First-principles data

Compound, Symmetry, System, Functional, Remark, Result
fangite (Tl3AsS4), -, -, DFT-r2SCAN, -, E_form -0.4 eV/atom
RbIn2NpCl6, R3, -, r²SCAN+rVV10 shifted to the HSE06 gap, -, static refractive index n(0) 1.82; ε_inf 3.31; optical constant n at 589 nm 1.86; Δn(λ → ∞) 0.007; 589 nm birefringence 0.011; Abbe's number 27
K2NaCuCl5, Cmc21, -, r²SCAN+U+rVV10, -, unsigned quadrupole coupling constant (QCC) of Cu 119 MHz; highest NQR transition frequency for Cu 60.5 MHz
(111)-oriented Au3Cd surface, Pm-3m, -, DFT-r2SCAN, -, work function 4.8 eV
Hg2Co2O2(SO4)2·H2O, Pbcm, -, r²SCAN+U, -, electron effective mass along the b axis 0.49 m_0; electron effective mass along [100] 0.50 m_0; electron effective mass me* along the c direction 0.98 m_0
AuInGa2, P21/m, -, DFT-r2SCAN, -, CIELAB lightness L* 91; CIELAB red-green coordinate a* 0.00; CIELAB b* -1; C* (CIELAB color) 1
CaCuO2, Cmmm, -, DFT-r2SCAN, -, average electron effective mass 1.60 m_0
RbLiPuS3, P21/m, -, r²SCAN+rVV10 shifted to the HSE06 gap, -, "static refractive index n(0) 2.28; ε_inf 5.20; optical constant n at 589 nm 2.42; Δn(λ → ∞) 0.349; 589 nm birefringence 0.490; E_onset (direct absorption, α = 1/μm) 1.83 eV"
HfFe2P2, I4/mmm, -, DFT-r2SCAN, -, EFG tensor eigenvalue Vzz for P 3.95 ×10²¹ V/m²; EFG asymmetry parameter η at the P site 0.00
Ce2PmHoN4, P2/m, -, DFT-r2SCAN, -, net magnetization M excluding the 4f moments of promethium and holmium 0.00 μB per formula unit
(101)-oriented BaIr2GaP surface, I4mm, "top layer Ga, then Ir", DFT-r2SCAN, -, work function 4.0 eV
Li3Pm2ErSe6, C2/m, -, DFT-r2SCAN, -, me* (DOS) 1.1 m_0; Nc at 300 K 3.1e+19 per cm³; energy separation to the next conduction band 0.42 eV; hole effective mass 0.76 m_0; density-of-states mass md* for holes 1.8 m_0; effective density of states for holes at T = 300 K 6.2e+19 per cm³
ZrTaN, P4/nmm, -, DFT-r2SCAN, -, maximum phonon energy 72 meV
4H-SiC, -, pair made of a vacancy on the Si sublattice and B at the Si position, DFT-r2SCAN, B_Si–v_Si(+1) can rearrange into a lower defect; B_Si–v_Si(0) can rearrange into a lower defect; B_Si–v_Si can rearrange into a lower defect; at or just beyond a band edge in HSE06, (+/0) charge transition level above the VBM -0.28 eV
Mg4HgS5, R3m, "Hg on the S site, position 3a, x/a = 0, y/b = 0, z/c = 0.95", DD-RSH-CAM, further charges may be stable, (2+/0) charge transition level above the VBM 1.95 eV; (2+/0) charge transition level below the CBM 1.21 eV; (0/2-) charge transition level above the VBM 2.98 eV; (0/2-) charge transition level below the CBM 0.18 eV
K3Na2SnBi3, Ibca, -, r²SCAN+rVV10, -, E_hull 0.0 meV per atom; atomization energy per atom 2.29 eV/atom; ρ_calc 4.68 g/cm³; formation energy E_f calculated with spin–orbit coupling (SOC) -0.497 eV/atom
RbSr2NbO5, Immm, -, DFT-HSE06, -, calculated energy band gap 4.3 eV
C7H5BrN2, P21/c, -, r²SCAN+rVV10, -, average Bader volume of C 9.8 Å³; average Bader volume of H 5.6 Å³; average Bader volume of N 14.8 Å³; average Bader volume of Br 35.9 Å³
amorphous As50In10Ge8Se32, -, -, r²SCAN+rVV10, a learned potential made the glass, ε∞ 11.7; static dielectric constant κ 18.0
HfMg5, Cmmm, -, DFT-r2SCAN, -, minimum optical phonon frequency ω_min at the Γ point (imaginary modes negative) 150.0 cm-1
Li4Pu3ZrS8, R-3m, -, DFT-r2SCAN, -, Pu 6d projected DOS at the Fermi level (states/eV per Pu atom) 0.28; Pu 5f projected DOS at the Fermi level (states/eV per Pu atom) 1.79; Zr 4d projected DOS at the Fermi level (states/eV per Zr atom) 0.84; S 3p projected DOS at the Fermi level (states/eV per S atom) 0.050
YBO3, Cmcm, -, DFT-HSE06, -, calculated energy band gap 7.1 eV
Hf4ZrN4, I4/m, "W at the Hf position, substitution level 1/16", r²SCAN+SOC, doubtful: it includes the strain energy of another functional's geometry, substitution energy E_sub 3.2 eV
(101)-oriented WFe7C surface, I-4m2, -, DFT-r2SCAN, -, surface energy 2.3 J/m²